First-principles data

TaZr2Mg [Pmmm, no. 47]; r2SCAN; cell volume V: 85.80 Å³; number of formula units Z: 1; volume per atom: 21.45 Å³